SrCaMnGaO5 in C2, no. 5, absolute temperature 300 K / r²SCAN+U / lattice thermal conductivity (κ_l) along [100] 3.2 W/mK / κ_L,b 4.0 W/mK / lattice thermal conductivity along [001] 3.7 W/mK